Computed values

DyPdBi [F-43m]
functional: r²SCAN
bulk modulus B: 88.1 GPa

monoclinic titanium telluride (Ti₂Te₃) [P2₁/m]
functional: r2SCAN+rVV10
bulk modulus B: 48.4 GPa

monoclinic C₁₆H₁₂N₂O₅Zn [P2₁]
functional: r2SCAN+rVV10
bulk modulus B: 11.9 GPa

rhombohedral intermetallic Ca₂LaNiPt₈ [R3̄m]
functional: r²SCAN
bulk modulus B: 157 GPa

orthorhombic gallium aluminum telluride (GaAlTe₂) [Pnma]
functional: r2SCAN+rVV10
bulk modulus B: 27.7 GPa

tetragonal thallium copper selenide (TlCuSe) [P4/nmm]
functional: r2SCAN+rVV10
bulk modulus B: 34.7 GPa

rhombohedral intermetallic Y₃Co₂Ni₇ [R3̄m]
functional: r²SCAN
bulk modulus B: 125 GPa

orthorhombic barium iron nitride (BaFe₂N₂) [Ibam]
functional: r²SCAN
bulk modulus B: 67.9 GPa